crystal, space group, theory, formation energy per atom [eV atom⁻¹]
orthorhombic Ni2PtP, Cmcm, DFT-r2SCAN, -0.5